Simulation summary

compound & symmetry & system & method & remark & result \\
\hline
non-crystalline 77.5SnO2-15.6Ga2O3-6.9ZnO (mol%) & - & - & r2SCAN+rVV10 & a learned potential made the glass & dens. 6.278 g/cm3; modulus of elasticity in tension 129.521 GPa; ⟨CN_cation⟩ 5.546; average bond length 2.029 Å; formation energy -1.795 eV per atom \\
C1 O8 Si3 & C2 & - & SevenNet-0 (machine-learned potential) & - & lowest optical-branch frequency at the BZ center (negative for an imaginary mode) 47.51 1/cm \\
Mn1 Si8 W3 & P4/mmm & double counting: fixed, bands: r2scan, kelvin: 600 & r2SCAN+DMFT at 600 K with a fixed double counting & - & DMFT magnetic-ion character of the band-edge states (lesser of the two edge values, 0 if there is no gap or a broad band defines it) 0.00 % \\
Ba3 O5 & I4mm & - & r²SCAN & - & volume 18.3 Å^3/atom \\
Br5 Hg2 I4 Tl5 & I4/mcm & - & r2SCAN+rVV10 & - & rms vibrational amplitude of thallium in the c direction at 298 K 0.200 Å; square root of the mean-square displacement (MSD) of Tl along an axis normal to c at 298 K 0.192 Å; rms vibrational amplitude of mercury in the c direction at 298 K 0.169 Å; square root of the mean-square displacement (MSD) of Hg along an axis normal to c at 298 K 0.208 Å; rms vibrational amplitude of iodine in the c direction at 298 K 0.184 Å; square root of the mean-square displacement (MSD) of I along an axis normal to c at 298 K 0.176 Å \\
C3 Na3 O9 Y1 & Ama2 & - & r²SCAN & - & powder d_eff 0.75 pm/V; maximum SHG coefficient d for parallel pump and harmonic polarizations 1.26 pm/V; Miller coefficient 0.221 pm/V \\
Ag1 Cu1 Ge1 S3 Se1 Sr1 & P1 & under 4 GPa pressure & PBEsol & - & lattice parameter a 5.870 Å; lattice constant b 5.888 Å; lattice parameter c 5.957 Å; crystallographic density D_x 5.326 g/cm3; mean nearest-neighbour (NN) spacing 2.369 Å; shortest bond length from Cu to its first coordination sphere 2.223 Å \\
Bi1 Br1 Mn1 S2 & C2/m & at T = 300 K & r²SCAN & - & median velocity of phonons carrying heat along the best-conducting direction 1.3 km/s; median heat-carrier lifetime in the most thermally conductive direction 5.3 ps \\